{"compound": "LuSi on InP(001)", "method": "r2SCAN with HSE06 band edges", "remark": "this method failed its lab check", "n-type SBH [eV]": 0.23, "p-type SBH [eV]": 1.11}